Crystal; Space group; Theory; Constant-pressure heat capacity at 300 K from a machine-learning potential [J/(mol K)]
trigonal Zr4Hf4N; P-3m1, no. 164; PET-OMAD, quasi-harmonic to first order, at constant pressure (on a structure that the potential relaxed and DFT didn't); 211.5